DFT results

We ran Boltzmann transport with scattering in proportion to the density of states (r2SCAN's bands fitted to HSE06's, with spin-orbit coupling) on Pb2SeS (No. 166) (temperature: 600, bands: hse06) and found that its undoped Seebeck coefficient at 600 K (scattering rate proportional to the DOS) is -19 μV/K.